compound; symmetry; theory; vibrational entropy S_vib at T = 50 K [J/(mol K)]; vibrational entropy S_vib at T = 100 K [J/(mol K)]; vibrational entropy S_vib at T = 200 K [J/(mol K)]; vibrational entropy S_vib at T = 298 K [J/(mol K)]; vibrational entropy S_vib at T = 600 K [J/(mol K)]; vibrational entropy S_vib at T = 1000 K [J/(mol K)]
tin arsenide Sn3As4; No. 215; r2SCAN+rVV10; 42.7; 107.1; 205.1; 270.2; 389.2; 477.4
CaPtF6; P-31c; r2SCAN; 24.8; 66.4; 144.0; 204.8; 329.6; 428.0
Ni-Ir compound Ni8Ir; No. 139; r2SCAN; 12.6; 64.8; 173.7; 252.9; 403.2; 516.6
(C8H14N2)Br2; No. 2; r2SCAN+rVV10; 44; 107; 205; 283; 489; 710
rubidium titanium oxide Rb2Ti6O13; No. 12; r2SCAN; 25; 94; 256; 399; 712; 966
nickel zinc germanide Ni2Zn3Ge; No. 227; r2SCAN; 22.8; 73.8; 155.4; 210.6; 312.0; 387.6
CdZnSeS; No. 156; r2SCAN; 22.4; 56.0; 109.2; 145.2; 212.8; 263.2
copper manganese tantalum selenide Cu6MnTaSe8; No. 216; r2SCAN; 80; 221; 440; 587; 858; 1061
Fe2(C2O4)(HPO4)2·2H2O; P-1; r2SCAN+U+rVV10; 23; 83; 221; 346; 645; 915
rubidium potassium iron oxide Rb4K2Fe2O5; No. 12; r2SCAN+U; 78; 190; 356; 468; 681; 842
magnesium iron fluoride Mg2FeF6; No. 136; r2SCAN+U; 8.1; 38.7; 117.9; 185.4; 326.7; 438.3
terbium iron aluminum sulfide Tb3FeAlS7; No. 173; r2SCAN; 40; 119; 262; 366; 564; 714
Cu4O(PO4)2; Pnma; r2SCAN; 21; 75; 184; 278; 488; 663
magnesium manganese chromium sulfide Mg2MnCr3S8; No. 166; r2SCAN; 20; 84; 231; 346; 574; 749
La4Ge3S12; No. 161; r2SCAN; 76; 211; 441; 606; 920; 1157
LaNiTeO6; C2; r2SCAN+U; 13.5; 45.0; 112.5; 172.8; 306.0; 414.9
C8H18ClLiN2O4; No. 43; r2SCAN+rVV10; 48; 126; 262; 371; 649; 938
Na3SbSe3; No. 198; r2SCAN+rVV10; 45.5; 119.7; 223.3; 289.1; 409.5; 497.7
Na2Ge3P3; C2/m; r2SCAN; 27.2; 82.4; 178.4; 248.0; 380.0; 480.8
Rb3NpO4(OH)2·3H2O; No. 15; r2SCAN; 67; 166; 321; 439; 691; 907
C16H10ClN3O2Zn; P21/m; r2SCAN+rVV10; 43; 116; 244; 353; 650; 957
ScAsO4; No. 63; r2SCAN; 5.4; 23.4; 66.6; 105.0; 190.8; 262.8
VSe5; Cmcm; r2SCAN+rVV10; 27.6; 78.6; 159.6; 213.6; 315.0; 390.6
manganese iron telluride MnFe3Te4; No. 8; r2SCAN; 55.2; 132.8; 248.0; 322.4; 459.2; 560.0
GeAs2O7; No. 2; r2SCAN; 10; 39; 106; 167; 306; 424
calcium palladium oxide Ca2Pd3O8; No. 12; r2SCAN; 12; 47; 138; 224; 416; 573
Y-Co-Ga compound YCo3Ga2; No. 191; r2SCAN; 15.6; 61.2; 141.0; 195.6; 297.0; 372.6
KSrNb2O6F; No. 71; r2SCAN; 21; 73; 176; 256; 425; 559
Ba2(BO3)Br; No. 164; r2SCAN; 26.6; 74.9; 147.0; 198.1; 301.0; 384.3
lanthanum palladium germanide La3Pd4Ge4; No. 71; r2SCAN; 70; 189; 353; 458; 646; 785
francium osmium oxide FrOs2O6; No. 227; r2SCAN; 28.8; 71.1; 149.4; 213.3; 350.1; 459.9
magnesium indium sulfide MgIn2S4; No. 227; r2SCAN; 21.0; 64.4; 147.0; 207.2; 323.4; 410.9